{"formula": "Ti4N", "sg": "No. 65", "xc": "DFT-r2SCAN", "unit cell volume [Å³]": 145.8, "number of atoms in the cell": 10, "volume per atom [Å³]": 14.58}
{"formula": "MnCu3Al4", "sg": "No. 166", "xc": "DFT-r2SCAN", "unit cell volume (hexagonal axes, Z = 3) [Å³]": 364.1, "volume per atom [Å³]": 15.17}
{"formula": "YPd2Cd", "sg": "Fm-3m", "xc": "DFT-r2SCAN", "unit cell volume (Z = 4) [Å³]": 305.3, "volume per atom [Å³]": 19.08}
{"formula": "Ti2Si", "sg": "No. 189", "xc": "DFT-PBEsol", "unit cell volume [Å³]": 138.0, "number of formula units Z": 3}
{"formula": "Sb2SeCl", "sg": "R-3m", "xc": "r2SCAN+rVV10", "unit cell volume (hexagonal axes, 24 atoms) [Å³]": 719.0}
{"formula": "Al4P3Sb", "sg": "Amm2", "xc": "DFT-PBE", "unit cell volume (16 atoms) [Å³]": 367.6}
{"formula": "Sc2Te3 (scandium sesquitelluride)", "sg": "No. 166", "xc": "MACE-MPA-0+D3(BJ) (machine-learned potential)", "unit cell volume (hexagonal axes) [Å³]": 423.0, "number of atoms in the cell": 15}
{"formula": "Zr2CoSi2", "sg": "C2/m", "xc": "HISS", "unit cell volume (Z = 4) [Å³]": 311.7}